{"compound": "MgHg2Se2Te", "space_group": "#44", "method": "HSE06", "computed bandgap [eV]": 0.8}
{"compound": "Ti2RhZn", "space_group": "#225", "method": "LAK", "remark": "doubtful: it includes the strain energy of another functional's geometry", "enthalpy of formation [eV atom⁻¹]": -0.4}